Computed values

At the PBEsol level, orthorhombic WTiO4 (space group Cmmm) shows a cell volume (12 atoms) of 129.2 Å³.
According to r²SCAN, AgCu3Al6 (space group P3m1) has a cell volume (10 atoms) of 152.8 Å³.